1. Cu3 O12 Pd4 Sr1 [Im-3]: DFT (r2SCAN) bulk modulus 205 GPa
2. LiYS2 [I41/amd]: hybrid DFT (HSE06) cell length a 5.413 Å, unit cell dimension c 11.17 Å, ρ 3.245 g/cm^3, mean nearest-neighbour distance 2.708 Å
3. Ni4 P2 Y1 [P4₂/mnm]: DFT (r2SCAN) avg. Bader charge (Y) 1.73 e, avg. Bader charge (Ni) -0.01 e, avg. Bader charge (P) -0.84 e
4. Mg2 Rh4 Si3 Sn1 Y2 [P-1], P-1 order with 42% unlike pairs: DFT (PBEsol) ΔEf -0.85 eV per atom